1. AgBa8 (I4/mmm): DFT (r2SCAN) second-order elastic constant C11 12.6 GPa, second-order elastic constant C12 6.2 GPa, second-order elastic constant C13 6.8 GPa, second-order elastic constant C33 18.4 GPa, second-order elastic constant C44 6.8 GPa, second-order elastic constant C66 7.2 GPa
2. PdLa (Pnma): DFT (r2SCAN) second-order elastic constant C11 90.5 GPa, second-order elastic constant C12 61.5 GPa, second-order elastic constant C13 53.1 GPa, second-order elastic constant C22 90.9 GPa, second-order elastic constant C23 70.6 GPa, second-order elastic constant C33 99.1 GPa
3. calcium magnesium metasilicate (C2/c): DFT (r2SCAN) second-order elastic constant C11 97.0 GPa, second-order elastic constant C12 75.2 GPa, second-order elastic constant C13 51.4 GPa, second-order elastic constant C22 126 GPa, second-order elastic constant C23 76.7 GPa, second-order elastic constant C33 290 GPa
4. ULiF5 (I4_1/a): r²SCAN+U second-order elastic constant C16 -3.8 GPa
5. Zn(NH3)2Se4 (P21): r²SCAN+rVV10 second-order elastic constant C46 1.9 GPa
6. Sn2Th (Cmcm): DFT (r2SCAN) second-order elastic constant C44 50.6 GPa, second-order elastic constant C55 73.6 GPa, second-order elastic constant C66 48.3 GPa
7. calcium dodecaboride (Fm-3m): DFT (r2SCAN) second-order elastic constant C11 407 GPa, second-order elastic constant C12 105 GPa, second-order elastic constant C44 236 GPa
8. AlSc4Ge7 (I-4m2): DFT (r2SCAN) second-order elastic constant C11 179 GPa, second-order elastic constant C12 65.9 GPa, second-order elastic constant C13 48.0 GPa, second-order elastic constant C33 114 GPa, second-order elastic constant C44 61.1 GPa, second-order elastic constant C66 88.6 GPa
9. ZnFe8 (I4/mmm): DFT (r2SCAN) second-order elastic constant C11 199 GPa, second-order elastic constant C12 161 GPa, second-order elastic constant C13 142 GPa, second-order elastic constant C33 188 GPa, second-order elastic constant C44 102 GPa, second-order elastic constant C66 93.4 GPa
10. ordered AgGa0.25Al1.75 (P-3m1): DFT (r2SCAN) second-order elastic constant C11 120 GPa, second-order elastic constant C12 72.9 GPa, second-order elastic constant C13 83.4 GPa, second-order elastic constant C33 154 GPa, second-order elastic constant C44 46.3 GPa, second-order elastic constant C14 -10.1 GPa
11. Hf4Sc3N8 (C2/m): DFT (r2SCAN) second-order elastic constant C44 164 GPa, second-order elastic constant C55 169 GPa, second-order elastic constant C66 171 GPa, second-order elastic constant C15 -10.5 GPa, second-order elastic constant C25 2.0 GPa, second-order elastic constant C35 -9.8 GPa
12. Hg3H2As2O8 (C2/c): r²SCAN+rVV10 second-order elastic constant C11 56.2 GPa, second-order elastic constant C12 27.4 GPa, second-order elastic constant C13 50.9 GPa, second-order elastic constant C22 50.0 GPa, second-order elastic constant C23 40.1 GPa, second-order elastic constant C33 225 GPa
13. AlCo6Fe5 (Immm): DFT (r2SCAN) second-order elastic constant C11 385 GPa, second-order elastic constant C12 143 GPa, second-order elastic constant C13 75.5 GPa, second-order elastic constant C22 314 GPa, second-order elastic constant C23 143 GPa, second-order elastic constant C33 382 GPa
14. ordered Mg1.5Zn3.5Al (R-3m): DFT (r2SCAN) second-order elastic constant C11 118 GPa, second-order elastic constant C12 56.2 GPa, second-order elastic constant C13 48.1 GPa, second-order elastic constant C33 129 GPa, second-order elastic constant C44 24.9 GPa, second-order elastic constant C14 6.4 GPa
15. RuTiSr4O8 (Cmmm): DFT (r2SCAN) second-order elastic constant C44 51.7 GPa, second-order elastic constant C55 93.6 GPa, second-order elastic constant C66 51.8 GPa
16. C5H14Cl4N3Sb (P-1): r²SCAN+rVV10 second-order elastic constant C11 20.6 GPa, second-order elastic constant C12 9.1 GPa, second-order elastic constant C13 11.3 GPa, second-order elastic constant C22 17.5 GPa, second-order elastic constant C23 8.2 GPa, second-order elastic constant C33 18.2 GPa
17. ZrS3 (Cmcm): r²SCAN+rVV10 (remark: elastically unstable) second-order elastic constant C44 17.5 GPa, second-order elastic constant C55 30.1 GPa, second-order elastic constant C66 -12.4 GPa
18. AuMgF5 (P-1): DFT (r2SCAN) second-order elastic constant C24 -1.0 GPa, second-order elastic constant C25 -2.8 GPa, second-order elastic constant C26 -9.8 GPa, second-order elastic constant C34 2.9 GPa, second-order elastic constant C35 -11.1 GPa, second-order elastic constant C36 -10.4 GPa
19. Cs3BP2 (C2/c): r²SCAN+rVV10 second-order elastic constant C44 9.1 GPa, second-order elastic constant C55 8.7 GPa, second-order elastic constant C66 7.0 GPa, second-order elastic constant C15 -3.4 GPa, second-order elastic constant C25 2.6 GPa, second-order elastic constant C35 1.1 GPa
20. magnesium iodate (P2_1): DFT (r2SCAN) second-order elastic constant C11 101 GPa, second-order elastic constant C12 19.5 GPa, second-order elastic constant C13 23.1 GPa, second-order elastic constant C22 27.0 GPa, second-order elastic constant C23 28.9 GPa, second-order elastic constant C33 102 GPa
21. PbSO3 (P21/m): DFT (r2SCAN) second-order elastic constant C11 110 GPa, second-order elastic constant C12 50.2 GPa, second-order elastic constant C13 37.7 GPa, second-order elastic constant C22 114 GPa, second-order elastic constant C23 33.0 GPa, second-order elastic constant C33 100 GPa
22. Sn3Pt2RhY3 (P-62m): DFT (r2SCAN) second-order elastic constant C11 190 GPa, second-order elastic constant C12 66.2 GPa, second-order elastic constant C13 108 GPa, second-order elastic constant C33 125 GPa, second-order elastic constant C44 66.8 GPa
23. PdLi2O2 (Immm): DFT (r2SCAN) second-order elastic constant C11 264 GPa, second-order elastic constant C12 43.8 GPa, second-order elastic constant C13 88.5 GPa, second-order elastic constant C22 146 GPa, second-order elastic constant C23 56.9 GPa, second-order elastic constant C33 164 GPa
24. RuCoNb6 (Pm-3): DFT (r2SCAN) second-order elastic constant C11 370 GPa, second-order elastic constant C12 119 GPa, second-order elastic constant C44 55.4 GPa